At the PBEsol level, Rb4SSe (P4/mmm) (+1% biaxial strain in the (001) plane, other dimensions held) shows a lowest q = 0 optical phonon frequency ν_opt (minus sign if imaginary) of 45.78 1/cm, an ε_∞ (isotropic average) of 3.332, a directionally averaged long-wavelength refractive index of 1.825 and a birefringence (n_e − n_o) of -0.001.